DFT results

With r2SCAN meta-GGA, we obtain for yttrium oxysulfide (Y2O2S) (Immm, orthorhombic) a net moment of 0.00 μB/formula unit.
Calculations on CsHgBO3 (C2/c) with r2SCAN meta-GGA yield a net magnetic moment of 0.00 μB per formula unit.
With r2SCAN+rVV10, we obtain for Cs2W3Mo3Te6 (P-6) a total spin moment of 0.00 μB/formula unit.
With DFT (PBE), we obtain for melilite-type CoBa2Si2O7 (remark: other calculations of this phase find no net moment) a total magnetic moment of 3.0 μB/formula unit.
With r2SCAN0, we obtain for Si2O6C (C2, monoclinic) a total magnetic moment of 0.00 μB/formula unit.
With r2SCAN meta-GGA, we obtain for Mn3Ba2AsP3 (Imm2, orthorhombic) a magnetic moment of 0.00 μB per formula unit.
With r2SCAN+U, we obtain for MoNbCa2O6 (C2/m, monoclinic) a total spin moment of 0.00 μB/formula unit.
Calculations on CoIrRu (P3m1, trigonal) with vdW-DF-C09 yield a total magnetic moment of 0.00 μB per formula unit.
Calculations on RhNi15Ge4 (P4/mmm, tetragonal) with r2SCAN meta-GGA yield a total magnetic moment per formula unit of 5.23 μB.
Calculations on AlFe3YSi (P6_3/mmc, hexagonal) with DFT (PBE) (remark: another spin order may be lower) yield a total magnetic moment of 4.47 μB per formula unit.
With r2SCAN meta-GGA, we obtain for PuNi3-type Fe3Th a total magnetic moment of 6.50 μB/formula unit.
Calculations on Mn2Ba8O9 (P-4m2, tetragonal) with r2SCAN meta-GGA yield a magnetic moment of 0.00 μB per formula unit.
With AM05+U, we obtain for CoAuNa2O4 (Cm, monoclinic) a magnetic moment of 0.00 μB/formula unit.
Calculations on Cu2GdO4 (C2/c, monoclinic) with r2SCAN+U yield a net magnetic moment of 0.00 μB per formula unit.
With r2SCAN+U, we obtain for M'-lutetium tantalate (P2/c, monoclinic) a total magnetic moment of 0.00 μB/formula unit.
With PBEsol+SOC, we obtain for UCo5Si3 (P4/mmm) (remark: another spin order may be lower) a net moment per formula unit of 1.49 μB.
Calculations on CoK2Br2F2 (C2/m, monoclinic) with r2SCAN+U yield a total magnetization of 3.00 μB per formula unit.
Calculations on RuNaO3 (R-3c, rhombohedral) with TPSS (remark: not the ground state) yield a net moment of 1.51 μB/formula unit.
With vdW-DF-C09, we obtain for Pb2MnCdO4 (P4/mmm) a total magnetic moment of 0.00 μB per formula unit.
With HSE06 hybrid DFT, we obtain for Al2ZnGeN4 (Pmn2_1, orthorhombic) a magnetic moment of 0.00 μB per formula unit.
Calculations on Ni9ScU2 (R3m, rhombohedral) with r2SCAN meta-GGA yield a total magnetization per formula unit of 0.00 μB.
Calculations on anatase-type zirconia with r2SCANh yield a total magnetic moment of 0.00 μB per formula unit.
With PW91, we obtain for CrTi2N3 (Immm, orthorhombic) a total spin moment of 2.06 μB/formula unit.
Calculations on sodium thioantimonate (Na3SbS4) (R3c, rhombohedral) with r2SCAN meta-GGA yield a total magnetic moment per formula unit of 0.00 μB.